DFT results

hexagonal ReB₂ [P6₃/mmc, hexagonal] by HSEsol -> ΔH_f -0.51 eV atom⁻¹
cubic CsSnCl₃ [Pm3̄m, cubic], hole-type charge carriers by HSE06 with spin–orbit coupling -> thermopower at 600 K for a doping level of 1e+18 cm⁻³ 288 μV/K, thermopower at 600 K for a doping level of 1e+19 cm⁻³ 122 μV/K